DFT results

[r2SCAN+U+rVV10] CsGeVI6 [C2]: occupation n_5p per Cs atom = 6.0, cesium 5p band centre (filled states only, valence band top at zero) = -8.24 eV, occupation n_4s per Ge atom = 1.9, germanium 4s band centre (filled states only, valence band top at zero) = -6.49 eV, occupation n_4p per Ge atom = 1.9, occupation n_3d per V atom = 3.6
[r2SCAN+rVV10] K2CrSb2S6 [C2/m]: Cr-projected spin moment magnitude from a calculation with spin-orbit coupling = 2.64 μB, total spin moment (SOC included) = 2.41 μB per formula unit
[r2SCAN+U] KNiPO4 [R-3]: energy above the hull (EAH) = 0.0 meV atom⁻¹, mass per unit volume = 3.38 g/cm^3
[DFT-r2SCAN] Ca2MnPt3 [R-3m]: net magnetic moment μ = 0.00 μB/atom
[DFT-PBEsol] Ga2S2Te [I41md], -1.5% uniaxial strain along [100] (remark: without LO-TO splitting): ω_max(Γ) = 378 cm⁻¹
[r2SCAN with HSE06 band edges] SrZnO2 [Pnma], Li on the Sr site, in the growth that favours it most (remark: further charges may be stable): defect formation energy at mid-gap = 0.83 eV
[HSE06 + SOC] Ca2In2S5 [P-3m1]: undoped Seebeck coefficient at 900 K = -636 μV K⁻¹
[r2SCAN + SOC] BaBPO5 [P3121], electrons: thermopower at 900 K for a doping level of 1e+18 cm⁻³ = -545 μV K⁻¹, thermopower at 900 K for a doping level of 1e+19 cm⁻³ = -348 μV K⁻¹, thermopower at 900 K for a doping level of 1e+20 cm⁻³ = -163 μV K⁻¹
[N12] Mg2Cd4TeSSe4 [C2/m], -1.5% biaxial strain in the (001) plane: minimum optical phonon frequency ω_min at the Γ point (imaginary modes negative) = -49.75 cm⁻¹
[DFT-r2SCAN] Pd5GaAs [P4/mmm], (100) surface, ending in Pd3As over Pd2Ga: work function Φ = 4.90 eV
[r2SCAN + SOC] YIr4B4 [P42/n], holes (remark: The undoped crystal's own electrons and holes change the coefficient by 10 μV/K or more up to 10²¹ per cm³ at 300 K, up to 10²¹ at 600 K and up to 10²¹ at 900 K, and the second set's often at heavier doping and lower temperature too. Those values hang on the overlap, and on giving electrons and holes the same relaxation time. r2SCAN can close a real gap. HSE06 gives these bands no gap): thermopower at 600 K for a doping level of 1e+18 cm⁻³ = 10 μV K⁻¹, thermopower at 600 K for a doping level of 1e+19 cm⁻³ = 10 μV K⁻¹, thermopower at 600 K for a doping level of 1e+20 cm⁻³ = 10 μV K⁻¹, thermopower at 600 K for a doping level of 1e+21 cm⁻³ = 7 μV K⁻¹
[DFT-r2SCAN] KErP2S7 [P21/c]: effective mass of electrons = 3.10 m₀
[DFT-r2SCAN] Sr6ZnNb2O12 [C2/m]: electric field gradient (EFG) Vzz at zinc nuclei = -1.23 ×10²¹ V/m², EFG asymmetry (Zn) = 0.21, abs(CQ) for Zn = 3.63 MHz, highest Zn NQR frequency = 1.08 MHz, electric field gradient (EFG) Vzz at niobium nuclei = 1.86 ×10²¹ V/m², EFG asymmetry (Nb) = 0.25
[DFT-r2SCAN] HfZr2PdCu2Al3 [Amm2]: PDOS(EF) of hafnium 5d orbitals per eV per atom of Hf = 0.72, PDOS(EF) of zirconium 4d orbitals per eV per atom of Zr = 0.80, PDOS(EF) of palladium 4d orbitals per eV per atom of Pd = 0.10, PDOS(EF) of copper 3d orbitals per eV per atom of Cu = 0.15, PDOS(EF) of aluminum 3p orbitals per eV per atom of Al = 0.20
[r2SCAN+U] Y2ScVO6 [R3]: formation energy per atom = -3.56 eV/atom
[DFT-HSE06] Er6CoBr10 [P-1] (remark: 4f moments left out): max. abs. magnetic moment per Co atom (within atomic spheres) = 0.91 μB
[r2SCAN+rVV10] Fr3SbTe4 [I-43m]: formation energy per atom = -0.78 eV/atom
[r2SCAN and r2SCAN+rVV10] TiSn6F16 [C2/c]: ε(0) = 22.2
[r2SCAN+rVV10 and r2SCAN] PtGeSe3 [C2/m]: mean longitudinal optical phonon energy = 27 meV
[WC] half-Heusler NbRhSn: formation energy per atom = -0.52 eV/atom
[r2SCAN+U] BiCu3Co4O12 [Im-3]: volume = 9.1 Å3/atom
[DFT-r2SCAN] La2AuIn7 [P4mm]: width of the hyperbolic frequency range = 0.00 eV, mean imaginary dielectric constant ε₂ due to interband transitions at wavelengths of 800 to 2500 nm = 51
[DFT-r2SCAN] Ti2CoRhBi2 [Pm]: K/G = 2.61, longitudinal speed of sound = 4.57 km s⁻¹, transverse sound velocity = 2.30 km s⁻¹, vm = 2.58 km s⁻¹, T_Debye = 288 K, minimum phonon thermal conductivity = 0.72 W/m·K
[rVV10] FrScTe2 [P63/mmc]: formation energy per atom = -1.20 eV/atom